orthorhombic BaAg2(011)/orthorhombic Nb2B3(010) | r²SCAN+rVV10 | ideal work of separation: 1.85 J/m^2 | shortest interatomic distance across the interface: 2.56 angstrom | contact potential difference V_CPD: -1.84 eV
LiNbO3-type ZnSnO3 (R3c) | r2SCAN | rms vibrational amplitude of zinc along a single axis at T = 298 K: 0.082 angstrom | rms vibrational amplitude of tin along a single axis at T = 298 K: 0.056 angstrom | rms vibrational amplitude of oxygen along a single axis at T = 298 K: 0.076 angstrom
Pt2O2F3 (C2/c) | r2SCAN | elastic shear modulus: 37.0 GPa | modulus of elasticity in tension: 101 GPa | ν: 0.36 | ρ_calc: 9.66 g/cm^3 | bulk modulus under hydrostatic loading: 119 GPa | universal anisotropy index (5G_V/GR + KV/KR − 6): 1.4
fluorite-type PrH2(110)/tetragonal SnO(001) | r²SCAN+rVV10 (remark: this method failed a lab check: work of separation) | ideal work of separation: 0.69 J/m^2
KDy(C2O4)(SO4)·H2O (P2_1/c) | r²SCAN+rVV10 shifted to the HSE06 gap (remark: 4f levels left out) | direct-transition absorption onset at α = 1 × 10⁴ cm⁻¹: 5.21 eV | calculated E_onset − Eg: 0.16 eV | direct-transition absorption onset at α = 10 × 10⁴ cm⁻¹: 6.46 eV | direct optical absorption coefficient α at λ = 589 nm: 0.00 per μm | ideal solar cell efficiency for a 0.5 μm thick absorber with direct absorption only: 0.0 %
B19 WIr (Pmma) | r2SCAN | elastic shear modulus: 195 GPa | modulus of elasticity in tension: 496 GPa
Hg(AsF6)F (P2_1/c) | r²SCAN+rVV10 | valence-band hole effective mass at an angle of 9° to c: 5.9 m_e | b-axis hole effective mass: 13 m_e | effective mass of holes at 9° to the bc-plane normal: 23 m_e
Sc5HfZn6 intermetallic (Cmmm), (010) facet, 7.0 Å slab | HSE06 | density of states within about 0.2 eV of the Fermi energy: 0.618 states/eV per atom
P63/mmc MoS2(0001) on P42/mnm TiO2(101) | r²SCAN+rVV10 | ideal work of separation: 0.376 J/m^2 | shortest interatomic distance across the interface: 2.97 angstrom | interface dipole potential: -0.172 eV
thallium silver neptunium chloride TlAgNpCl6 (P-31c) | r²SCAN+U | opposite-spin valence band edge below the VBM: 0.04 eV | energy separation between the spin-up and spin-down conduction band minima: 0.69 eV
CuAu-ordered GaAlN2, at p = 3 GPa | PBEsol | V/N: 10.8 A^3/atom
CaPt2Al5 intermetallic (Immm) | r2SCAN | electronic density of states N(EF) with SO coupling: 0.29 per eV per atom | cohesive energy including spin-orbit coupling: 4.65 eV per atom